| Formula | Symmetry | Method | Average volume per atom [Å³ per atom] |
|---|---|---|---|
| tungsten ruthenium nitride WRu$_{5}$N$_{3}$ | P3m1 | PBEsol | 11.0 |